{"formula": "BeNH", "sg": "Pmn2₁, #31", "xc": "r²SCAN+rVV10", "cell volume [Å³]": 49.08, "number of formula units Z": 2}
{"formula": "Zr₂Cu₃AgSn₄", "sg": "C222, #21", "xc": "PET-OMAD-S (machine-learned potential)", "cell volume [Å³]": 382.0, "number of atoms in the cell": 20}
{"formula": "orthorhombic Sb₂S₃", "xc": "optB88-vdW", "cell volume [Å³]": 512.7, "number of atoms in the cell": 20}
{"formula": "Tl₂Ni₃Se₄", "sg": "Fmmm, #69", "xc": "HSE", "cell volume [Å³]": 843.2, "number of atoms in the cell": 36}
{"formula": "SrNiPt2Al2", "sg": "Cmmm", "xc": "GGA-PBE", "cell volume [Å³]": 212.3, "number of formula units Z": 2, "volume per atom [Å³]": 17.69}
{"formula": "ZnRh₂O₅", "sg": "Pmn2₁, #31", "xc": "r²SCAN", "cell volume [Å³]": 170.4, "number of atoms in the cell": 16}
{"formula": "Sr₃CdNb₂O₉", "sg": "P3̄m1, #164", "xc": "r²SCAN+rVV10", "cell volume [Å³]": 206.6, "number of atoms in the cell": 15, "volume per atom [Å³]": 13.78}
{"formula": "BiGa₂S₄", "sg": "P4/nnc, #126", "xc": "r²SCAN+rVV10", "cell volume (28 atoms) [Å³]": 672.6, "volume per atom [Å³]": 24.02}
{"formula": "CuAl₃Ga₂O₈", "sg": "Imm2, #44", "xc": "r²SCAN", "cell volume (Z = 2) [Å³]": 270.0}
{"formula": "Hf₂Zr₄C₃N₃", "sg": "C2/m, #12", "xc": "PET-OMAD-S (machine-learned potential)", "cell volume (24 atoms) [Å³]": 290.5}
{"formula": "Co₂PdNi₂", "sg": "C2/m, #12", "xc": "EAM (force field)", "cell volume [Å³]": 119.2, "number of formula units Z": 2, "volume per atom [Å³]": 11.92}
{"formula": "Sc₂ZrRu₅Si₂", "sg": "P4/mbm, #127", "xc": "r²SCAN", "cell volume (20 atoms) [Å³]": 312.4}